Simulation summary

quartz (SiO$_{2}$) (P3$_{2}$21), C$_\text{Si}$-Va$_\text{O}$ complex
functional: r2SCAN
remark: C_Si–v_O(+2) may not be converged
pairing energy (C$_\text{Si}^{0}$ + Va$_\text{O}^{+2}$ ⇌ (C$_\text{Si}$–Va$_\text{O}$)$^{+2}$, > 0 is attractive): 3.32 eV

hexagonal La$_{2}$O$_{3}$, N$_\text{O}$-Va$_\text{La}$ complex
functional: HSE06
pairing energy (n-type limit, E$_{F}$ = E$_{c}$, > 0 is attractive): -0.71 eV

ZrHfO$_{4}$ (Pc), W$_\text{Hf}$-Y$_\text{Hf}$ complex, chemically ordered alloy
functional: PBE0
pairing energy (W$_\text{Hf}^{+2}$ + Y$_\text{Hf}^{-1}$ ⇌ (W$_\text{Hf}$–Y$_\text{Hf}$)$^{+1}$, > 0 is attractive): 0.44 eV
pairing energy (W$_\text{Hf}^{+1}$ + Y$_\text{Hf}^{-1}$ ⇌ (W$_\text{Hf}$–Y$_\text{Hf}$)$^{0}$, > 0 is attractive): 0.25 eV
pairing energy (W$_\text{Hf}^{0}$ + Y$_\text{Hf}^{-1}$ ⇌ (W$_\text{Hf}$–Y$_\text{Hf}$)$^{-1}$, > 0 is attractive): 0.01 eV
pairing energy (W$_\text{Hf}^{-1}$ + Y$_\text{Hf}^{-1}$ ⇌ (W$_\text{Hf}$–Y$_\text{Hf}$)$^{-2}$, > 0 is attractive): -0.09 eV

GaN, Sc$_\text{Ga}$-F$_\text{i}$ complex
functional: HSE06
remark: Sc_Ga–F_i(+1) can rearrange into a lower defect; Sc_Ga–F_i can rearrange into a lower defect; the host may rearrange around Sc_Ga–F_i(+1); F_i can rearrange into a lower defect
pairing energy (p-type limit, E$_{F}$ = E$_{v}$, > 0 is attractive): 0.46 eV